ZrMnRa2O6 [Fm-3m] | r2SCAN+U shifted to the HSE06 gap | onset of direct absorption at 10 per μm: 3.34 eV | direct absorption at 589 nm: 0.00 per μm | efficiency of an ideal solar cell 0.5 μm thick by direct absorption: 2.8 %
RuAgLi2Cl8 [P2/m] | r2SCAN shifted to the HSE06 gap | onset of direct absorption at 10 per μm: 1.48 eV | efficiency of an ideal solar cell 0.5 μm thick by direct absorption: 27.4 %
double perovskite AuAgCs2Cl6 [I4/mmm] | r2SCAN+rVV10 shifted to the HSE06 gap | onset of direct absorption at 10 per μm: 1.21 eV | direct absorption at 589 nm: 44 per μm | efficiency of an ideal solar cell 0.5 μm thick by direct absorption: 29.2 %
ordered Cs0.25Na0.75PaO3 [Im-3] | r2SCAN shifted to the HSE06 gap + SOC | onset of direct absorption at 10 per μm: 5.56 eV | direct absorption at 589 nm: 0.00 per μm | efficiency of an ideal solar cell 0.5 μm thick by direct absorption: 0.0 %
K6O9S2 [Fm-3m] | r2SCAN shifted to the HSE06 gap | onset of direct absorption at 10 per μm: 4.54 eV | direct absorption at 589 nm: 0.00 per μm | efficiency of an ideal solar cell 0.5 μm thick by direct absorption: 0.2 %
In2SiF6 [Fm-3m] | r2SCAN shifted to the HSE06 gap | onset of direct absorption at 10 per μm: 4.79 eV | direct absorption at 589 nm: 0.00 per μm | efficiency of an ideal solar cell 0.5 μm thick by direct absorption: 0.0 %
ordered WTe0.5Se0.5S [P3m1] | r2SCAN+rVV10 shifted to the HSE06 gap | onset of direct absorption at 10 per μm: 1.77 eV | direct absorption at 589 nm: 20 per μm | efficiency of an ideal solar cell 0.5 μm thick by direct absorption: 0.8 %
Cs2HgCdF6 [Fm-3m] | r2SCAN shifted to the HSE06 gap | onset of direct absorption at 10 per μm: 5.83 eV | direct absorption at 589 nm: 0.00 per μm | efficiency of an ideal solar cell 0.5 μm thick by direct absorption: 0.0 %
pyrite-type MgSe2 | r2SCAN shifted to the HSE06 gap | onset of direct absorption at 10 per μm: 3.18 eV | direct absorption at 589 nm: 0.00 per μm | efficiency of an ideal solar cell 0.5 μm thick by direct absorption: 3.4 %
K2SCl6 [Fm-3m] | r2SCAN+rVV10 shifted to the HSE06 gap | onset of direct absorption at 10 per μm: 3.02 eV | direct absorption at 589 nm: 0.00 per μm | efficiency of an ideal solar cell 0.5 μm thick by direct absorption: 4.6 %
Lu(BH4)3 [Fm-3c] | r2SCAN shifted to the HSE06 gap | onset of direct absorption at 10 per μm: 6.20 eV | direct absorption at 589 nm: 0.00 per μm | efficiency of an ideal solar cell 0.5 μm thick by direct absorption: 0.0 %
ordered K0.25Na0.75PaO3 [Im-3] | r2SCAN shifted to the HSE06 gap + SOC | onset of direct absorption at 10 per μm: 5.71 eV | direct absorption at 589 nm: 0.00 per μm | efficiency of an ideal solar cell 0.5 μm thick by direct absorption: 0.0 %
K2LaIO6 [Fm-3m] | r2SCAN shifted to the HSE06 gap | onset of direct absorption at 10 per μm: 5.88 eV | direct absorption at 589 nm: 0.00 per μm | efficiency of an ideal solar cell 0.5 μm thick by direct absorption: 0.0 %
C14H15Cl2N3Zn [P-1] | r2SCAN+rVV10 shifted to the HSE06 gap | onset of direct absorption at 10 per μm: 2.02 eV | efficiency of an ideal solar cell 0.5 μm thick by direct absorption: 18.8 %
Cs3SbSe3 [P213] | r2SCAN+rVV10 shifted to the HSE06 gap | onset of direct absorption at 10 per μm: 3.13 eV | direct absorption at 589 nm: 0.00 per μm | efficiency of an ideal solar cell 0.5 μm thick by direct absorption: 3.4 %
Tl4HgU3O12 [Im-3m] | r2SCAN shifted to the HSE06 gap | onset of direct absorption at 10 per μm: 3.87 eV | direct absorption at 589 nm: 0.00 per μm | efficiency of an ideal solar cell 0.5 μm thick by direct absorption: 1.5 %